Calculated properties

manganese tin oxide MnSn<sub>2</sub>O<sub>6</sub> [P4<sub>2</sub>/mnm] by a test of r2SCAN's magnetic order (no splitting calculated) (remark: not an altermagnet) -> mean altermagnetic splitting in HSE06 0.000 eV